Formula, Symmetry, Case, Theory, Remark, Result
Ca3InP3, "Pnma, No. 62", P self-interstitial, r2SCAN with HSE06 band edges, further charges may be stable, "zero-phonon line (ZPL) for electron capture at q = +1 1.03 eV; relaxation energy E_rel (electron capture, initial charge +1) 0.64 eV; mean energy of the phonons coupled to electron capture by a center of charge +1 21 meV; Huang–Rhys factor (lower bound) for electron capture in the +1 charge state 30.0; classical electron capture barrier for charge state +1 0.06 eV"
ordered Mg0.75Hg0.25S, "Pmn2_1, No. 31", "Al on the Mg site, site 2a at 0 0.17 0", r2SCAN with HSE06 band edges, further charges may be stable, "ZPL energy for hole capture by the 0 charge state 2.77 eV; relaxation energy for hole capture in charge state 0 0.84 eV; mean phonon energy ħω for hole capture at q = 0 28 meV; Huang–Rhys factor S (lower bound, hole capture, q = 0) 29.6; classical barrier height Eb for nonradiative h⁺ capture at q = 0 1.11 eV; vertical emission energy for radiative hole capture by the 0 state 1.93 eV"